## Li3Pu3TaS8 in R-3m
r²SCAN results
average partial charge on lithium by Bader partitioning: 0.91 e
average partial charge on plutonium by Bader partitioning: 1.76 e
average partial charge on tantalum by Bader partitioning: 2.12 e
average partial charge on sulfur by Bader partitioning: -1.27 e

## amorphous Al59Si26Zr15 oxide
r²SCAN+rVV10 results
remark: a learned potential made the glass
mass density ρm: 3.35 g/cm3